| formula | space group | theory | remark | result |
|---|---|---|---|---|
| AgInSe2(103)/AgAlTe2(103) heterointerface, fit 3 | - | HSE06 hybrid DFT | not checked against measurements | valence band offset of AgInSe2 with respect to AgAlTe2 -0.35 eV; conduction band offset of AgInSe2 with respect to AgAlTe2 -1.43 eV |
| LaAuSnTe3 | P2_1/m | HSE06 hybrid DFT | - | theoretical band gap 0.85 eV |